Simulation summary

At the r2SCAN meta-GGA level, silver aluminium sulfide (AgAlS2) (P3m1, no. 156) shows a bulk elastic modulus of 84 GPa. According to r2SCAN meta-GGA, WFe2Zn (Fm-3m, no. 225) has a bulk elastic modulus of 181 GPa. According to PET-OMAD-S (machine-learned potential), BaMgSn2Te4 (P2/m) has a bulk elastic modulus of 37 GPa. At the r2SCAN meta-GGA level, Mg2Pd8P (P4/mmm, no. 123) shows a bulk elastic modulus of 153 GPa. According to r2SCAN meta-GGA, Mg4Rh3Ag (I4/mmm, no. 139) has a bulk elastic modulus of 112 GPa. According to r2SCAN+U, Sr3Ti2NbO9 (P-3m1, no. 164) has a bulk elastic modulus of 186 GPa. According to r2SCAN meta-GGA, Pd4HgZn2Bi (I4/mmm, no. 139) has a bulk elastic modulus of 124 GPa. According to r2SCAN+U, Ag4CoF7 (P-1, no. 2) has a bulk elastic modulus of 48 GPa.